Calculated properties

Ag2CdSiSe2S2 (space group No. 5), substitutional In on the Cd site, in the growth environment that most promotes this defect | r2SCAN with HSE06 band edges | formation energy with Fermi level at valence band top (charge +1) -0.37 eV | formation energy with Fermi level at valence band top (charge -1) 2.61 eV
beta-cadmium diphosphide (space group No. 96), substitutional Ge on the P site, Wyckoff site 8b, x = 0.19, y = 0.71, z = 0.43, growth conditions minimizing the defect formation energy | r2SCAN with HSE06 band edges | formation energy with Fermi level at valence band top (charge +1) 0.73 eV | formation energy with Fermi level at valence band top (charge 0) 1.04 eV | formation energy with Fermi level at valence band top (charge -1) 1.83 eV
CdCN2 (cadmium cyanamide) (space group No. 166), substitutional Mg on the Cd site, chemical potentials set by the host's decomposition products | r2SCAN with HSE06 band edges (remark: further charges may be stable) | formation energy with Fermi level at valence band top (charge 0) 0.00 eV
AgGaGeS4 (AGGS) (space group No. 82), substitutional N on the S site, in the growth environment that most promotes this defect | r2SCAN with HSE06 band edges | formation energy with Fermi level at valence band top (charge +2) 2.94 eV | formation energy with Fermi level at valence band top (charge 0) 2.98 eV | formation energy with Fermi level at valence band top (charge -1) 4.05 eV
YAl3N4 (space group Cm), Mg on Y's site, in the growth that favours it most | r2SCAN with HSE06 band edges (remark: Its formation energy is below zero at every Fermi level, so either the crystal takes up this defect in bulk, or a competing phase that would limit it isn't listed) | formation energy with Fermi level at valence band top (charge +1) -1.07 eV | formation energy with Fermi level at valence band top (charge 0) -0.48 eV | formation energy with Fermi level at valence band top (charge -1) 0.72 eV
Sr3GaN3 (space group No. 176), interstitial H atom, in the growth environment that most promotes this defect | r2SCAN with HSE06 band edges | formation energy with Fermi level at valence band top (charge +1) -0.95 eV | formation energy with Fermi level at valence band top (charge 0) 0.45 eV | formation energy with Fermi level at valence band top (charge -1) 2.02 eV
Rb2PtCl6 (space group Fm-3m), S on Cl's site, in the growth that favours it most | r2SCAN+rVV10 with HSE06 band edges | formation energy with Fermi level at valence band top (charge +1) 1.08 eV | formation energy with Fermi level at valence band top (charge 0) 2.11 eV | formation energy with Fermi level at valence band top (charge -1) 5.00 eV
scheelite-type calcium tungstate, substitutional Cl on the O site, in the growth environment that most promotes this defect | r2SCAN with HSE06 band edges (remark: further charges may be stable) | formation energy with Fermi level at valence band top (charge +1) -1.37 eV | formation energy with Fermi level at valence band top (charge 0) 2.41 eV
Ag3BiCd2O6 (space group No. 12), O vacancy defect, Wyckoff 8j, x = 0.09, y = 0.35, z = 0.33, at equilibrium with the decomposition phases | r2SCAN with HSE06 band edges (remark: further charges may be stable) | formation energy with Fermi level at valence band top (charge 0) 1.04 eV
In(SeO3)(OH) (space group No. 2), H self-interstitial, in the growth environment that most promotes this defect | r2SCAN with HSE06 band edges | formation energy with Fermi level at valence band top (charge +1) -1.77 eV | formation energy with Fermi level at valence band top (charge 0) 1.33 eV | formation energy with Fermi level at valence band top (charge -1) 4.53 eV
BaSiO3 (space group R-3m), K on Ba's site, site 6c at 0 0 0.21, in the growth that favours it most | r2SCAN with HSE06 band edges (remark: further charges may be stable) | formation energy with Fermi level at valence band top (charge +1) 1.98 eV | formation energy with Fermi level at valence band top (charge 0) 1.05 eV | formation energy with Fermi level at valence band top (charge -1) 1.96 eV
AgCuAl2S4 (space group No. 121), S self-interstitial, in the growth environment that most promotes this defect | r2SCAN with HSE06 band edges | formation energy with Fermi level at valence band top (charge +1) 1.25 eV | formation energy with Fermi level at valence band top (charge 0) 1.82 eV | formation energy with Fermi level at valence band top (charge -1) 3.71 eV | formation energy with Fermi level at valence band top (charge -2) 5.74 eV
Ag2Al2Se3S (space group No. 5), Al vacancy defect, in the growth environment that most promotes this defect | r2SCAN with HSE06 band edges | formation energy with Fermi level at valence band top (charge +2) 1.77 eV | formation energy with Fermi level at valence band top (charge 0) 2.40 eV | formation energy with Fermi level at valence band top (charge -1) 3.42 eV | formation energy with Fermi level at valence band top (charge -2) 4.65 eV | formation energy with Fermi level at valence band top (charge -3) 6.43 eV
AsP (space group No. 12), substitutional Si on the P site, in the growth environment that most promotes this defect | r2SCAN+rVV10 with HSE06 band edges (remark: further charges may be stable) | formation energy with Fermi level at valence band top (charge +1) 0.72 eV | formation energy with Fermi level at valence band top (charge 0) 0.80 eV | formation energy with Fermi level at valence band top (charge -1) 1.15 eV
Rb2Li14Pb3O14 (space group No. 71), substitutional Ba on the Rb site, in the growth environment that most promotes this defect | r2SCAN with HSE06 band edges (remark: further charges may be stable) | formation energy with Fermi level at valence band top (charge +1) -1.56 eV
AgAuIn2O4 (space group No. 187), substitutional Sr on the Ag site, chemical potentials set by the host's decomposition products | r2SCAN with HSE06 band edges (remark: further charges may be stable) | formation energy with Fermi level at valence band top (charge +1) 3.12 eV
Cu2HgO4 (space group I41/a), N on O's site, in equilibrium with the phases into which the crystal would decompose | r2SCAN with HSE06 band edges | formation energy with Fermi level at valence band top (charge +1) 3.89 eV | formation energy with Fermi level at valence band top (charge 0) 4.52 eV | formation energy with Fermi level at valence band top (charge -1) 6.06 eV
ordered Mg0.75Zn0.25Se (space group No. 215), Zn on the Mg site, in the growth environment that most promotes this defect | r2SCAN+rVV10 with HSE06 band edges | formation energy with Fermi level at valence band top (charge +2) 0.70 eV | formation energy with Fermi level at valence band top (charge 0) 0.02 eV
ScWN3 (space group P21/m), O on N's site, site 2e at 0.21 0.25 0.61, in equilibrium with the phases into which the crystal would decompose | r2SCAN with HSE06 band edges | formation energy with Fermi level at valence band top (charge +1) -1.34 eV | formation energy with Fermi level at valence band top (charge 0) 0.83 eV | formation energy with Fermi level at valence band top (charge -1) 4.17 eV
ErCuS2 (space group No. 62), substitutional Ni on the Cu site, in the growth environment that most promotes this defect | r2SCAN with HSE06 band edges | formation energy with Fermi level at valence band top (charge +1) -0.16 eV | formation energy with Fermi level at valence band top (charge 0) 0.58 eV | formation energy with Fermi level at valence band top (charge -1) 2.19 eV
SrZrF6 (strontium hexafluorozirconate) (space group No. 67), substitutional La on the Sr site, in the growth environment that most promotes this defect | r2SCAN with HSE06 band edges (remark: further charges may be stable) | formation energy with Fermi level at valence band top (charge +1) -6.53 eV
Ba2SrSeO6 (space group No. 225), substitutional La on the Sr site, in the growth environment that most promotes this defect | r2SCAN with HSE06 band edges | formation energy with Fermi level at valence band top (charge +1) -1.69 eV
low-temperature monoclinic barium bismuthate (space group No. 14), substitutional Cl on the O site, 4e (0.31, 0.01, 0.24), under optimal growth conditions for forming this defect | r2SCAN with HSE06 band edges (remark: further charges may be stable) | formation energy with Fermi level at valence band top (charge +1) 2.27 eV
LaYTe3 (space group Cmcm), interstitial Te, in the growth that favours it most | r2SCAN+rVV10 with HSE06 band edges (remark: further charges may be stable) | formation energy with Fermi level at valence band top (charge 0) 2.04 eV | formation energy with Fermi level at valence band top (charge -2) 3.38 eV